Simulation summary

NaLiV2Cl6 (space group P312, no. 149) by r2SCAN+U => maximum local moment m_max 2.52 Bohr magnetons, saturation magnetization 0.00 T, lowest energy among non-FM spin configurations, referenced to FM -13.2 meV per magnetic atom
Hg2Os2O7 (space group Fd-3m) by r²SCAN => maximum local moment m_max 1.00 Bohr magnetons, saturation magnetization 0.00 T, magnitude of the spin polarisation P at the Fermi energy 0.0 %, lowest energy among non-FM spin configurations, referenced to FM -150 meV per magnetic atom
Mn5S8 (space group P-3m1, no. 164) by r²SCAN => maximum local moment m_max 4.01 Bohr magnetons, saturation magnetization 0.62 T, magnitude of the spin polarisation P at the Fermi energy 95 %, lowest energy among non-FM spin configurations, referenced to FM -13 meV per magnetic atom
AgP2O6 (space group P21) by r²SCAN => maximum local moment m_max 0.46 Bohr magnetons, saturation magnetization 0.00 T, lowest energy among non-FM spin configurations, referenced to FM -45 meV per magnetic atom